DFT results

Compound  Symmetry  System  Functional  Remark  Result
InGaN (75% In)  P6$_3$mc, No. 186  random-alloy phase  HSE06  -  calculated electronic band gap E$_g$ with SOC included 1.11 eV; calculated bandgap bowing coefficient b 1.02 eV
Ru(0001) on Ti-terminated PbTiO$_3$(100)  -  -  r2SCAN+rVV10  this method failed a lab check: a work of adhesion's change between two substrates  work of separation (WoS) 2.05 J/m2; metal–substrate work of adhesion W$_a$ (not exceeding 2σ_metal) 2.05 J/m2; equilibrium wetting angle θ$_{eq}$ 112 °
NiPrSi  P4/nmm, No. 129  -  PBEsol+DMFT  -  maximum long-time d-shell magnetic moment in the paramagnetic phase 0.075 μ_B; largest instantaneous d-shell magnetic moment 1.000 μ_B; effective mass enhancement 1.133
Co$_4$Nb$_4$SiGe$_3$  P$\bar{4}$3m, No. 215  -  r2SCAN  -  m$_e$* 0.25 m0